## Y2Cu3Al (space group Cm, No. 8)
r²SCAN results
cell volume V: 221.4 Å³
number of formula units Z: 2
volume per atom: 18.45 Å³

## TiCo2Hg (space group Fm-3m, No. 225)
PET-OMat-S (machine-learned potential) results
volume of the unit cell (Z = 4): 224.0 Å³
volume per atom: 14.00 Å³

## NeWS2 (space group P-6m2, No. 187)
r2SCAN+D4 results
volume of the unit cell: 77.28 Å³
number of formula units Z: 1

## Ge3Sn3N8 (space group Pm)
r²SCAN results
unit cell volume: 199.8 Å³
number of formula units Z: 1
volume per atom: 14.27 Å³

## La6CoIr2 (space group P21/c)
r²SCAN results
unit cell volume (18 atoms): 540.5 Å³
volume per atom: 30.03 Å³

## Sc3FeGa3Sn2 (space group P-62m)
r2SCAN+rVV10 results
unit-cell volume: 170.3 Å³
number of atoms in the cell: 9
volume per atom: 18.92 Å³

## NbW3 (space group Immm)
GGA-PBEsol results
volume of the unit cell (Z = 2): 128.5 Å³

## Pb2SeS (space group P4/mmm)
GGA-PBEsol results
conventional cell volume: 108.6 Å³
number of atoms in the cell: 4

## ZrPdGa (space group P-6m2)
PET-OMat-S (machine-learned potential) results
volume of the unit cell: 52.49 Å³
number of atoms in the cell: 3

## CaSnZr2O6 (space group P4/mmm, No. 123)
GGA-PBEsol results
unit cell volume (Z = 1): 138.9 Å³

## RbScS2O8 (space group P-3m1, No. 164)
r²SCAN results
conventional cell volume (12 atoms): 191.3 Å³

## SrPbZr2O6 (space group Pmm2, No. 25)
GGA-PBEsol results
volume of the conventional unit cell: 143.2 Å³
number of atoms in the cell: 10

## BaPb3Ca4Te8 (space group I4/mmm, No. 139)
HSE06 results
cell volume V: 1116 Å³
number of formula units Z: 2

## CuPt-ordered InGaSb2
WC results
unit cell volume (hexagonal axes): 386.1 Å³
number of formula units Z: 3

## Li6TePo2 (space group Immm)
GGA-PBEsol results
unit-cell volume: 426.5 Å³
number of atoms in the cell: 18

## TiZr2S5Se (space group Cm)
PET-OMAD-S+D3(BJ) (machine-learned potential) results
unit-cell volume (18 atoms): 353.6 Å³